Calculated properties

Task: estimate the PBEsol result for Pd2CuAl [I4/mmm].
Answer: lowest optical phonon at the zone centre (negative if imaginary) 120.8 cm⁻¹

Task: estimate the r2SCAN result for InAl4PAs4 [R3m] (+1.5% uniaxial strain along [0001], other dimensions held).
Answer: lowest optical phonon at the zone centre (negative if imaginary) 44.38 cm⁻¹, mean electronic relative permittivity 8.690 and long-wavelength refractive index (mean over directions) 2.948

Task: estimate the HSEsol result for Co3GeAl2 [P4/mmm].
Answer: lowest optical phonon at the zone centre (negative if imaginary) 123.6 cm⁻¹

Q: What does PBEsol give for Ag2SiTe3 [Imm2] (remark: metallic, and in good metals electrons carry most of the heat; the lattice part leaves out scattering by electrons, so may be too high)?
A: The lowest optical phonon at the zone centre (negative if imaginary) is 25.82 cm⁻¹, the mean lattice thermal conductivity at 300 K is 1.439 W/(m K) and the mean lattice thermal conductivity at 300 K with a single isotope of each element is 1.452 W/(m K).

Task: estimate the PET-MAD-S 1.6 (machine-learned potential) result for ZnSiN2 [I-42d].
Answer: lowest optical phonon at the zone centre (negative if imaginary) 186.9 cm⁻¹

Q: What does r2SCAN give for Mn [R-3m] (-2% biaxial strain in the (0001) plane)?
A: The lowest optical phonon at the zone centre (negative if imaginary) is 132.2 cm⁻¹.

Task: estimate the PET-OMAD-S (machine-learned potential) result for B3AlAsSb3 [R3m] (on the lattice of B3AlPSb3).
Answer: lowest optical phonon at the zone centre (negative if imaginary) 54.13 cm⁻¹

Task: estimate the EAM (force field) result for Ta4NiCo [I422].
Answer: lowest optical phonon at the zone centre (negative if imaginary) 71.63 cm⁻¹

Task: estimate the CHGNet 0.3.0 (machine-learned potential) result for PbVNO2 [P4/mmm].
Answer: lowest optical phonon at the zone centre (negative if imaginary) -391.6 cm⁻¹

Q: What does PBEsol give for TaW2B6 [R-3m] (-1.5% uniaxial strain along [11-20], other dimensions held)?
A: The lowest optical phonon at the zone centre (negative if imaginary) is 112.2 cm⁻¹.

Q: What does r2SCAN give for In2Al2NP3 [Amm2]?
A: The lowest optical phonon at the zone centre (negative if imaginary) is 56.21 cm⁻¹.

Q: What does PET-OMat-S (machine-learned potential) give for Ag4CaP2 [R-3m]?
A: The lowest optical phonon at the zone centre (negative if imaginary) is 51.15 cm⁻¹.

Q: What does PET-OMat-S (machine-learned potential) give for CsNaMg2Bi2 [P4mm]?
A: The lowest optical phonon at the zone centre (negative if imaginary) is 42.20 cm⁻¹, the mean lattice thermal conductivity at 300 K is 1.132 W/(m K), the lattice thermal conductivity across the c axis at 300 K is 1.510 W/(m K), the lattice thermal conductivity along the c axis at 300 K is 0.374 W/(m K) and the mean lattice thermal conductivity at 300 K with a single isotope of each element is 1.137 W/(m K).

Task: estimate the rVV10 result for Sn2Sb2Te5 [P-3m1].
Answer: lowest optical phonon at the zone centre (negative if imaginary) 26.75 cm⁻¹

Task: estimate the Stillinger-Weber (force field) result for Hg3Zn3SSe5 [P3m1].
Answer: lowest optical phonon at the zone centre (negative if imaginary) 26.60 cm⁻¹

Task: estimate the PET-OMat-S (machine-learned potential) result for W4NiRhAl6 [P-3m1].
Answer: lowest optical phonon at the zone centre (negative if imaginary) 72.18 cm⁻¹

Task: estimate the EAM (force field) result for Zr2WAu [Fm-3m].
Answer: lowest optical phonon at the zone centre (negative if imaginary) 93.56 cm⁻¹

Q: What does HSE06 give for TiNbVW [F-43m] (-0.75% biaxial strain in the (001) plane)?
A: The lowest optical phonon at the zone centre (negative if imaginary) is 141.8 cm⁻¹.

Q: What does MACE-MPA-0 (machine-learned potential) give for InSbO3 [R3m]?
A: The lowest optical phonon at the zone centre (negative if imaginary) is 112.3 cm⁻¹.

Q: What does PBEsol give for MnFe2Co [R-3m] (remark: doubtful)?
A: The lowest optical phonon at the zone centre (negative if imaginary) is 117.7 cm⁻¹.

Task: estimate the r2SCAN result for CaSc2SnO6 [R3].
Answer: lowest optical phonon at the zone centre (negative if imaginary) 172.8 cm⁻¹, mean electronic relative permittivity 4.038, long-wavelength refractive index (mean over directions) 2.010 and birefringence (extraordinary less ordinary index) -0.064

Task: estimate the PBEsol result for BeZn3S4 [P-4m2].
Answer: lowest optical phonon at the zone centre (negative if imaginary) 80.59 cm⁻¹, mean electronic relative permittivity 5.918, long-wavelength refractive index (mean over directions) 2.433 and birefringence (extraordinary less ordinary index) 0.016

Task: estimate the r2SCAN result for CuCd2GaSe4 [I-42m].
Answer: lowest optical phonon at the zone centre (negative if imaginary) 50.46 cm⁻¹, mean lattice thermal conductivity at 300 K 3.838 W/(m K), lattice thermal conductivity across the c axis at 300 K 3.855 W/(m K), lattice thermal conductivity along the c axis at 300 K 3.805 W/(m K) and mean lattice thermal conductivity at 300 K with a single isotope of each element 3.875 W/(m K)

Q: What does PBEsol give for ZrAl2 [P6/mmm] (-3% uniaxial strain along [1-100])?
A: The lowest optical phonon at the zone centre (negative if imaginary) is 138.7 cm⁻¹.